DFT results

Crystal; Symmetry; Functional; Remark; Result
NiPd7; Fm-3m, cubic; r²SCAN; -; "cell volume 465.0 Å³; number of atoms in the cell 32"
Sc3CoPd2; P4/mmm, tetragonal; r²SCAN; -; volume of the unit cell (Z = 1) 103.0 Å³
Sc2Te3; Fddd, orthorhombic; r2SCAN+rVV10; -; "volume of the unit cell (80 atoms) 2378 Å³; volume per atom 29.72 Å³"
Ge7Sn; P3m1, trigonal; PET-OMat-S (machine-learned potential); -; "cell volume V 204.1 Å³; number of formula units Z 1"
LaKF4; P4/mmm, tetragonal; LDA; -; "unit cell volume (Z = 1) 95.53 Å³; volume per atom 15.92 Å³"
Mg2ScMoO6; C2/m, monoclinic; MACE-MPA-0 (machine-learned potential); -; "cell volume 230.7 Å³; number of atoms in the cell 20"
Hg2Ge2P3Bi; C2, monoclinic; r²SCAN; -; "unit cell volume (Z = 2) 401.4 Å³; volume per atom 25.09 Å³"
ScTi5N6; C2/m, monoclinic; r²SCAN; -; "volume of the unit cell (Z = 2) 233.8 Å³; volume per atom 9.740 Å³"
SrScCrO4; Pnma, orthorhombic; r²SCAN; -; "unit-cell volume (Z = 4) 327.0 Å³; volume per atom 11.68 Å³"
Fe2Pt3Ni2; Cm, monoclinic; EAM (force field); -; "unit-cell volume (Z = 2) 172.7 Å³; volume per atom 12.33 Å³"
Nb3W5; Pmm2, orthorhombic; PET-OMAD-S (machine-learned potential); -; "unit cell volume 132.9 Å³; number of formula units Z 1; volume per atom 16.61 Å³"
Ba2CuO3; Immm, orthorhombic; GGA-PBE; -; "volume of the conventional unit cell 211.6 Å³; number of formula units Z 2"
V5W6Mo; Immm, orthorhombic; r²SCAN; -; "cell volume V (Z = 2) 351.4 Å³; volume per atom 14.64 Å³"
La2I3Br3; P-6; WC; -; "cell volume 270.6 Å³; number of atoms in the cell 8"
Li2PtH3; Immm, orthorhombic; r²SCAN; -; cell volume V (Z = 2) 110.2 Å³
W3Mo2Ru; P4/mmm, tetragonal; TPSS; -; "cell volume V (Z = 1) 92.41 Å³; volume per atom 15.40 Å³"
Ru7Rh3; P3m1, trigonal; GGA-PBEsol; -; volume of the conventional unit cell (Z = 1) 133.8 Å³
Sc4InN5; R-3m; GGA-PBEsol; -; "cell volume V (hexagonal axes) 344.1 Å³; number of formula units Z 3"
Sr2Zn4GaSnGe2; Amm2, orthorhombic; r2SCAN+SOC; -; unit cell volume (20 atoms) 423.2 Å³
CsAu2Bi2; I4/mmm, tetragonal; r2SCAN+rVV10; -; "cell volume V 306.0 Å³; number of atoms in the cell 10"
bismuthinite (Bi2S3); -; PET-OMAD-S+D3(BJ) (machine-learned potential); -; "conventional cell volume 457.9 Å³; number of formula units Z 4"
Ba2SiS5; Cm, monoclinic; r²SCAN; -; volume of the conventional unit cell (16 atoms) 432.8 Å³
Sr10Ni5O19; Immm; r2SCAN+U; -; unit cell volume (68 atoms) 896.2 Å³
InGa3P3As; R3m, rhombohedral; rVV10; -; "unit cell volume (hexagonal axes) 557.9 Å³; number of atoms in the cell 24"
InAl3As4; P-43m, cubic; r2SCAN+rVV10; -; "conventional cell volume 191.4 Å³; number of formula units Z 1"
Al6CoNi2; P-31m, trigonal; GGA-PBEsol; -; "cell volume V 121.1 Å³; number of atoms in the cell 9; volume per atom 13.46 Å³"
Na2GaAlO4; C2/m, monoclinic; SevenNet-l3i5 (machine-learned potential); -; "conventional cell volume 163.7 Å³; number of atoms in the cell 16"
ScBi3As4; Pc; r2SCAN+rVV10; -; unit cell volume (80 atoms) 2104 Å³
SnS2; P63/mmc, hexagonal; PBE+D3(BJ); doubtful; "volume of the conventional unit cell 131.5 Å³; number of formula units Z 2; volume per atom 21.92 Å³"
MnSn; P6/mmm; r²SCAN; -; "unit cell volume 120.5 Å³; number of atoms in the cell 6; volume per atom 20.08 Å³"
CsK2CeCl8; P2/m, monoclinic; r2SCAN+rVV10; -; unit cell volume (12 atoms) 353.2 Å³
ScSi3; Pm-3m, cubic; GGA-PBE; -; "unit cell volume 62.52 Å³; number of formula units Z 1"